First-principles data

Al4O7Sr (space group No. 15) by SCAN+rVV10 => volume of the unit cell (48 atoms) 622.9 Å³, volume per atom 12.98 Å³
CoLaO3 (space group No. 74) by SOGGA => volume of the unit cell 215.7 Å³, number of atoms in the cell 20
As2Au3KNa2 (space group No. 166) by r2SCAN meta-GGA => volume of the unit cell (hexagonal axes) 576.5 Å³, number of formula units Z 3
ordered NbWS2.5Te0.5Se (space group No. 6) by PBE+D3(BJ) => volume of the unit cell 235.6 Å³, number of atoms in the cell 12
TaGe (space group F-43m) by DFT (PBEsol) => volume of the unit cell (8 atoms) 194.1 Å³, volume per atom 24.26 Å³
orthorhombic Bi2Se3 (space group No. 62) by r2SCAN+rVV10 => volume of the unit cell 568.8 Å³, number of formula units Z 4
Hg4SSe2Te (space group Cm) by DFT (PBEsol) => volume of the unit cell 459.0 Å³, number of formula units Z 2
CaPb2S5Sn2 (space group No. 44) by r2SCAN+rVV10 => volume of the unit cell 498.4 Å³, number of formula units Z 2
α-O5V2 by HSE06+D3 => volume of the unit cell (14 atoms) 181.4 Å³
NaPt2Se3 (space group P63mc) by r2SCAN meta-GGA => volume of the unit cell (Z = 4) 550.8 Å³
Ag2GeS3 (space group No. 36) by OFR2 => volume of the unit cell 525.1 Å³, number of atoms in the cell 24
BaO4RhSr (space group No. 107) by DFT (PBEsol) => volume of the unit cell (Z = 2) 199.5 Å³